{"compound": "SrBi2S4", "space_group": "R-3m", "method": "rVV10", "directionally averaged hole effective mass (harmonic mean) [m₀]": 0.560, "G_Hill [GPa]": 23.43, "VRH Young's modulus [GPa]": 58.96, "elastic stiffness c11 [GPa]": 89.05, "elastic stiffness c12 [GPa]": 26.86}
{"compound": "Zn3V2O8", "space_group": "Cmce", "method": "r²SCAN, harmonic", "lowest zone-centre optical mode frequency calculated with r2SCAN (negative if imaginary) [cm^-1]": 100, "highest zone-centre mode frequency from r²SCAN, neglecting LO–TO splitting [cm^-1]": 899, "DFT (r2SCAN) frequency of the lowest-lying period-doubling lattice mode (imaginary taken as negative) [cm^-1]": 65, "frequency of the leading phonon instability in r²SCAN (negative, 0 if no mode is unstable) [cm^-1]": 0, "highest phonon frequency calculated with r2SCAN [cm^-1]": 930, "r2SCAN phonon frequency averaged over all modes [cm^-1]": 371}
{"compound": "Hg2TaNbS4", "space_group": "Pm", "method": "r²SCAN+rVV10", "E_form [eV atom⁻¹]": -0.9}
{"compound": "Rb2Cu2PuSe4", "space_group": "C2/m", "method": "r²SCAN+rVV10", "n(Rb 4p) per atom summed over filled states": 6.0, "occupied Rb 4p band center relative to the valence band maximum [eV]": -11.44, "n(Cu 3d) per atom summed over filled states": 9.7, "occupied Cu 3d band center relative to the valence band maximum [eV]": -2.00, "n(Pu 6d) per atom summed over filled states": 2.4, "n(Pu 5f) per atom summed over filled states": 5.2}
{"compound": "AgSn2", "space_group": "R-3m", "method": "r²SCAN+rVV10", "calculated bandgap energy [eV]": 0.0}
{"compound": "ZrAsP", "space_group": "Pnma", "method": "DFT (r2SCAN)", "wavelength of the dip in reflectivity [nm]": 740, "reflectance at the dip minimum [%]": 48}
{"compound": "La3In5", "space_group": "Cmcm", "system": "(110) surface, ending in In over In and 2 La", "method": "DFT (r2SCAN)", "workfunction [eV]": 3.4}
{"compound": "La2Ir3Ga", "space_group": "R-3m", "system": "Pt substituting for Ir, 1 in 12", "method": "r²SCAN+rVV10", "ΔE_sub [eV]": -0.7}
{"compound": "Ag7Cu3", "space_group": "C2/m", "method": "EAM (force field)", "G_Hill [GPa]": 30.20, "VRH Young's modulus [GPa]": 83.33, "Hill-averaged Poisson ratio": 0.380, "aggregate compressional wave velocity V_P [km/s]": 3.920, "polycrystalline transverse sound velocity [km/s]": 1.728, "elastic Debye temperature θ_D [K]": 232.8}
{"compound": "Mg3Zn4S5Se2", "space_group": "R3m", "method": "DFT (r2SCAN)", "E_form [eV atom⁻¹]": -1.2}
{"compound": "BaZnF4", "space_group": "Cmc21", "system": "Li substituting for Zn (Li(Zn))", "method": "r²SCAN with HSE06 band edges", "remark": "further charges may be stable", "emission FWHM at 300 K for electron capture in charge state 0 [eV]": 0.83}
{"compound": "ScAlO3", "space_group": "R-3", "system": "holes", "method": "r²SCAN + spin-orbit coupling", "S (900 K, doping 1e+18 cm⁻³) [μV K⁻¹]": 912, "S (900 K, doping 1e+19 cm⁻³) [μV K⁻¹]": 714, "S (900 K, doping 1e+20 cm⁻³) [μV K⁻¹]": 516, "S (900 K, doping 1e+21 cm⁻³) [μV K⁻¹]": 318}
{"compound": "Cd2SiO4", "space_group": "Fddd", "method": "DFT (r2SCAN)", "remark": "without LO-TO splitting", "highest optical phonon frequency at Γ [cm^-1]": 935}
{"compound": "SrAg(SO4)2", "space_group": "P-1", "method": "DFT (r2SCAN)", "net magnetization [μB per atom]": 0.0}
{"compound": "BaIn7", "space_group": "P4/mmm", "method": "DFT (r2SCAN)", "wavelength of the dip in reflectivity [nm]": 650, "reflectance at the dip minimum [%]": 62}
{"compound": "BiCuOTe", "space_group": "P4/nmm", "method": "DFT-PBEsol", "net magnetization [μB per atom]": 0.0}
{"compound": "LaAlO3", "space_group": "Imma", "system": "evaluated at temperature T = 300 K", "method": "DFT (r2SCAN)", "Λ_median of heat-carrying phonons [nm]": 4.4, "median phonon group velocity (heat-carrying modes) [km/s]": 3.7, "median lifetime of heat-carrying phonons [ps]": 1.1}
{"compound": "Rh(NH3)3Cl3", "space_group": "P21/m", "method": "r²SCAN+rVV10", "distance to the convex hull [meV per atom]": 0.0, "cohesive energy [eV atom⁻¹]": 3.49, "ρ_calc [g/cm3]": 2.54}
{"compound": "FeGa2SnO6", "space_group": "P1", "method": "r²SCAN+U", "bulk modulus K [GPa]": 192}
{"compound": "AgCr(PO4)2", "space_group": "P-1", "method": "r²SCAN+U", "current spin polarization [%]": 13}
{"compound": "SnGe7", "space_group": "P-43m", "system": "evaluated at temperature T = 600 K", "method": "DFT (r2SCAN)", "phonon thermal conductivity (κ_ph) [W/m-K]": 16, "lattice thermal conductivity κ_l in the absence of isotopic disorder [W/m-K]": 17, "lattice thermal conductivity at a grain size of 100 nm [W/m-K]": 7.4, "thermal diffusivity of the lattice [mm²/s]": 9.9, "isochoric volumetric heat capacity [MJ/(m³ K)]": 1.67, "heat-capacity-weighted anharmonic phonon linewidth as a percentage of frequency": 1.1}
{"compound": "BaMg2MnSe4", "space_group": "Cmcm", "system": "neutral Kr interstitial, 32-atom cell", "method": "PBEsol+DMFT", "largest persistent d-electron local moment in the paramagnet [μB]": 4.745, "max. instantaneous d moment [μB]": 4.771}
{"compound": "chalcostibite CuSbS2", "space_group": "Pnma", "system": "neutral Cu vacancy, Cu-rich", "method": "r²SCAN+rVV10", "formation energy before relaxation [eV]": 0.82}
{"compound": "LiLa2HO3", "space_group": "Immm", "system": "(101) surface, ending in half a plane of LiO over O, from the bulk band edges", "method": "hybrid DFT (HSE06)", "surface electron affinity (EA) [eV]": 2.0}